DFT results

crystal, symmetry, functional, total spin moment (SOC included) [μB per formula unit]
Ca2LaPt, Cmcm, r2SCAN meta-GGA, 0.43
Cs2PaI8, C2/m, r²SCAN+rVV10, 0.05
Zr5Zn2Sb, I4/mcm, r2SCAN meta-GGA, 4.44
Sr3TaO6, C2/m, r2SCAN meta-GGA, 1.00
Ta3Mn4Ga, P4/mmm, r2SCAN meta-GGA, 5.73
Hf2VFe5B2, P4/mbm, r2SCAN meta-GGA, 0.29
Sc3IrAg, Cmcm, r2SCAN meta-GGA, 1.22
CuCo5Te8, F-43m, r2SCAN meta-GGA, 2.19